Simulation summary

[spin-polarised G₀W₀@r²SCAN (with PBEsol+U's spin-orbit coupling added)] delafossite cuprous chromite, start: r²SCAN: r2SCAN+G0W0 band gap with SOC = 2.66 eV, CBM exchange splitting Δex (G₀W₀/r²SCAN + SOC) = 0.00 eV, energy of the lowest unoccupied d level above the conduction band minimum (G0W0 on r2SCAN, with SOC) = 0.00 eV
[spin-polarised G₀W₀@r²SCAN (with PBEsol+U's spin-orbit coupling added)] monoclinic HfV2O6 (C2/m), start: r²SCAN: r2SCAN+G0W0 band gap with SOC = 1.98 eV, CBM exchange splitting Δex (G₀W₀/r²SCAN + SOC) = 0.00 eV, energy of the lowest unoccupied d level above the conduction band minimum (G0W0 on r2SCAN, with SOC) = 0.00 eV